DFT results

Formula & Symmetry & System & Method & Remark & Result \\
\hline
Pb5Zr4TiO15 & Cm & - & r²SCAN & - & elastic tensor component C$_{46}$ 10.9 GPa \\
ZrRu$_{2}$O$_{7}$ & C2/c & - & r2SCAN+rVV10 & - & maximum on-site magnetic moment 1.06 μ_B; saturation magnetic polarisation J$_{s}$ 0.00 T; lowest energy among non-FM spin configurations, referenced to FM -163 meV per magnetic atom \\
Ca4Pt3Cu & Pmm2 & - & r²SCAN & - & ε″ (interband, 0.5 eV) 15; ε″ (interband, 0.75 eV) 11; ε″ (interband, 1 eV) 22; ε″ (interband, 1.25 eV) 22; ε″ (interband, 1.5 eV) 17; ε″ (interband, 2 eV) 16 \\
Bi$_{2}$Sn$_{3}$Se$_{6}$ & R$\bar{3}$m & - & r2SCAN+rVV10 & - & energy offset between the first and second valence bands 0.42 eV \\
TiSnS4 & P2/m & - & r2SCAN+rVV10 & - & ε″ (interband, 3 eV) 4.7; ε″ (interband, 5 eV) 6.3 \\
NaSeO2Cl & P21/m & - & r2SCAN+SOC & - & electronic band gap at the r2SCAN+SOC level 2.67 eV \\
Na$_{3}$HgF$_{6}$ & R3 & - & GGA-PBEsol & - & softest optical mode frequency at q = 0 (negative if unstable) 52.44 cm⁻¹ \\
tetragonal ordered In$_{0.25}$Ga$_{0.25}$Al$_{0.5}$Sb & I$\bar{4}$, #82 & - & r2SCAN+rVV10 & - & magnetic moment 0.00 μB per atom \\
Hf$_{3}$Fe$_{2}$In & P4/mmm & - & r²SCAN & - & lightness in the CIE L*a*b* color space 76; CIELAB a* (+ red, − green) 0.00; colour coordinate b* -2; chroma C* 2 \\
BaSrTl$_{2}$I$_{6}$ & R3 & - & PET-MAD-S 1.6+D3(BJ) (machine-learned potential) & - & heat of formation -1.70 eV per atom \\
C12H8AuN5O3 & C2 & - & r2SCAN+D3(BJ)-ATM & - & conduction-band effective mass 3.78 m_0 \\
zinc-blende InP & F-43m & Na on In's site & DD-RSH-CAM & further charges may be stable & (-1/-2) level relative to the valence band maximum 0.70 eV; (-1/-2) level's depth below the conduction band minimum 0.75 eV \\
film of Mo$_{3}$Ga (110) (Pm$\bar{3}$n) on SrY$_{2}$O$_{4}$ (001) (Pnma) & - & - & r2SCAN+rVV10 with HSE06 band edges & this method failed a lab check: a barrier's change between two metals on one substrate & n-type SBH 0.90 eV; p-type SBH 4.40 eV \\
FeGa2(PO4)3 & C2 & - & r2SCAN+U & - & iron phonon band centre 274 cm⁻¹; gallium phonon band centre 250 cm⁻¹; phosphorus phonon band centre 646 cm⁻¹; oxygen phonon band centre 522 cm⁻¹ \\
NbMo$_{2}$Ge$_{6}$ & C222 & - & r²SCAN & - & heat of formation -0.14 eV per atom \\
NbV$_{2}$Rh$_{3}$ & P4/mmm & - & rVV10 & - & mean atomic volume 14.7 Å³ per atom \\